Simulation summary

RuO4 in C2/c by r2SCAN -> cell volume per atom 15.6 Å³/atom
PbAuF8 in C2/m by PBE -> ρ_calc 5.33 g/cm³, formation energy with respect to competing phases 43 meV/atom, cohesive energy (E_coh) 2.85 eV/atom
BaGaSiH in P3m1 by HSE06 -> calculated Eg^dir 1.52 eV, ρ_calc 4.74 g/cm³
InS, 2D form by LDA -> reciprocal of the direction-averaged inverse hole effective mass 3.525 m_e
Be2SnF6 in C2 by r²SCAN, of the electrons alone -> linear birefringence 0.029, refractive index 1.522
Ba2InSbO6 in Fm-3m by r2SCAN -> DOS effective mass of electrons mde 0.21 m_e, electron effective mass in the lightest direction 0.22 m_e, m*e along the heaviest axis 0.22 m_e, energy of the next band above the CBM at the same k-point, relative to the CBM 3.86 eV, hole density-of-states effective mass 6.74 m_e, smallest principal effective mass of holes 2.07 m_e
BaNi2Si2 in I4/mmm, (103) surface, no spin by r2SCAN -> electron work function 2.85 eV
CaCdI4 in Cm by r²SCAN+rVV10 -> ρ_calc 3.86 g/cm³, formation energy with respect to competing phases 52 meV/atom, cohesive energy (E_coh) 2.79 eV/atom
PaWB2 in Pnma by r2SCAN -> RMS Fermi velocity vF,rms 1.97 10⁵ m/s
HfGeTe4 in Cmc2_1 by r²SCAN+rVV10 -> ρ_calc 7.10 g/cm³, formation energy with respect to competing phases -14 meV/atom, cohesive energy (E_coh) 3.99 eV/atom [lab value: density 7.35 g/cm³ (orthorhombic, 113 K, X-ray density)]
Hf2Ge in I4/mcm by PET-OMAD-S (machine-learned potential) -> cell volume per atom 18.8 Å³/atom
Ga6P5As in P3m1, neutral gallium-on-phosphorus antisite (GaP) (site 3 of 5), 36 atoms/cell by PBE (remark: doubtful: the moment doesn't fit the electron count, so bands are partly filled on this k-mesh) -> net spin magnetisation per cell 0.875 μB, maximum local spin moment 0.304 μB
Er2Si2O7 in C2/m by PET-OMat -> isochoric thermal pressure coefficient γV (ML potential, 300 K) 0.91 MPa/K
As2O2S in Pmn2_1 by r²SCAN+rVV10 -> cell volume per atom 18.6 Å³/atom
Li3Nb4S8 in P-3m1 by r2SCAN -> ρ_calc 4.29 g/cm³, formation energy with respect to competing phases 24 meV/atom, cohesive energy (E_coh) 5.06 eV/atom, Fermi-level density of states 0.20 per eV per atom
half-Heusler TiCoSb in F-43m by r2SCAN -> lowest Γ-point phonon frequency excluding acoustic modes (imaginary reported as negative) 237.0 1/cm
Na2LiI3Br2 in C2/m by r²SCAN+rVV10 -> ρ_calc 3.98 g/cm³, formation energy with respect to competing phases 54 meV/atom, cohesive energy (E_coh) 2.60 eV/atom
CsPbClF2 in P4mm by PBEsol -> ΔEf -2.18 eV/atom
Cs2AgBiCl6 in P-3m1 by r²SCAN, of the electrons alone -> linear birefringence 0.065, refractive index 1.805
HfClF3 in P-1 by r²SCAN+rVV10 -> ε(0) 6.2
ZnGeN2 in R-3m by PBE -> lowest Γ-point phonon frequency excluding acoustic modes (imaginary reported as negative) 75.11 1/cm
BiClF2 in R3m by optB86b-vdW -> ρ_calc 6.37 g/cm³
NiAs-type NiTe in P6_3/mmc by LDA -> average DOS within approximately ±0.2 eV of the Fermi level 0.611 states/eV per atom, mean Fermi velocity ⟨vF⟩ 4.824 10⁵ m/s
BaHPO4·H2O in P1 by r²SCAN+rVV10 -> ΔEf -2.14 eV/atom
TlSbO3 in Fd-3m by G0W0@r²SCAN (with r²SCAN's spin-orbit coupling added) -> smallest direct bandgap in single-shot GW (G₀W₀) with spin–orbit effects 1.92 eV, calculated G0W0+SOC direct–fundamental gap difference 0.65 eV
NaFe3Ge2O8 in Pmna by r²SCAN+U -> ρ_calc 5.14 g/cm³, formation energy with respect to competing phases 22 meV/atom
SrGe2 in P4_332 by r2SCAN -> ρ_calc 5.02 g/cm³, cohesive energy (E_coh) 3.70 eV/atom, Fermi-level density of states 0.028 per eV per atom
TiRuO4 (010) in Cmmm, 13.3 Å thin film by HSE06 -> maximum local spin moment 1.174 μB
TiAgGa2 in P4/mmm by PBEsol -> cell volume per atom 15.6 Å³/atom
TiF2 in Fm-3m by r²SCAN+rVV10 -> net magnetic moment μ 0.67 μ_B/atom
H3SCl in R3m by r²SCAN+D4 -> ΔEf -0.36 eV/atom
PdNiSn2 in P-3m1 by PW91 -> average DOS within approximately ±0.2 eV of the Fermi level 0.485 states/eV per atom, mean Fermi velocity ⟨vF⟩ 7.523 10⁵ m/s